Computed values

crystal  space group  case  functional  phononic part of the thermal conductivity for heat flow along the crystallographic a axis [W m-1 K-1]  lattice thermal conductivity along the b axis [W m-1 K-1]  c-axis lattice thermal conductivity [W m-1 K-1]
NiIn2SnO6  R3  at 300 K  r2SCAN+U  11  11  11